{"formula": "Rb2Tl2Te2S", "sg": "C2/m", "xc": "r2SCAN+rVV10", "ΔE_f [eV per atom]": -0.73}
{"formula": "Nb2CSe2", "sg": "R-3m", "xc": "rev-vdW-DF2", "ΔE_f [eV per atom]": -0.86}
{"formula": "a-HfSiO4 covered by largely disordered LaTl, interfacial oxygen 4.5 nm⁻²", "xc": "r²SCAN", "remark": "a learned potential made the glass; this method failed its lab check", "WF_eff [eV]": 3.642}
{"formula": "orthorhombic MnNa3OS3", "sg": "Cmc2_1, No. 36", "xc": "r²SCAN", "energy above the ground-state hull [meV atom⁻¹]": 129, "cohesive energy per atom [eV per atom]": 3.50, "calculated density [g/cm^3]": 2.37}
{"formula": "rhombohedral intermetallic YMg2CuAu4", "sg": "R-3m, No. 166", "xc": "r²SCAN", "wavelength of the dip in R(λ) [nm]": 420, "reflectance at the dip [%]": 53}
{"formula": "monoclinic rubidium potassium iron oxide (Rb4K2Fe2O5)", "sg": "C2/m, No. 12", "xc": "HSE06", "calculated electronic band gap [eV]": 2.66}
{"formula": "ε-In2S3", "case": "F replacing S (F_S)", "xc": "r2SCAN with HSE06 band edges", "(1+/0) level relative to the valence band maximum [eV]": 1.39, "(1+/0) level's depth below the conduction band minimum [eV]": 0.00}
{"formula": "monoclinic cesium sodium indium iodide (CsNaIn2I4)", "sg": "P2/m, No. 10", "xc": "r2SCAN+rVV10", "effective hole mass along a direction 4° from the a axis [m_0]": 1.0, "hole effective mass along the b axis [m_0]": 1.6, "m_h at 4° to the (001) plane normal [m_0]": 1.7}
{"formula": "Sr2SbO2Se2", "sg": "C2/m", "case": "121Sb Mössbauer spectrum", "xc": "r²SCAN", "δ_IS (Sb, rel. to InSb) [mm/s]": -2.88, "eQV_zz(Sb) [mm/s]": 5.54, "principal EFG component V_zz at the Sb site [×10²¹ V/m²]": -12.6, "Sb-site field-gradient asymmetry parameter": 0.26}
{"formula": "triclinic TeSeF", "sg": "P-1, No. 2", "case": "temperature: 300 K", "xc": "r2SCAN+rVV10", "v_median of heat carriers along the axis of largest κ [km s⁻¹]": 1.9, "median heat-carrier lifetime in the most thermally conductive direction [ps]": 5.0}
{"formula": "orthorhombic strontium nickel oxide (SrNiO2)", "sg": "Pmmn, No. 59", "xc": "r2SCAN+U", "calculated density [g/cm^3]": 5.63, "energy above the lowest-energy combination of other phases [meV atom⁻¹]": 58}
{"formula": "monoclinic HgAu2GeS2Se2", "sg": "C2, No. 5", "xc": "r2SCAN+rVV10", "mean atomic volume [Å³/atom]": 24.5}
{"formula": "SeOCl2", "sg": "Pca21", "xc": "r2SCAN+D3(BJ)", "mean atomic volume [Å³/atom]": 23.0}
{"formula": "PbBiVO5", "sg": "C2/m", "case": "(11-1) surface, ending in Pb over O, from the bulk band edges", "xc": "HSE06", "surface ionization potential [eV]": 5.62}
{"formula": "brownmillerite GaScSr2O5", "case": "N replacing O (N_O), on the 4b lattice site at 0.25, 0.66, 0.34", "xc": "r2SCAN with HSE06 band edges", "emission bandwidth at room temperature for electron capture by a center of charge 0 [eV]": 0.63}
{"formula": "YMoO3", "sg": "R3c", "xc": "r2SCAN+U", "calculated density [g/cm^3]": 5.94, "energy above the lowest-energy combination of other phases [meV atom⁻¹]": 37}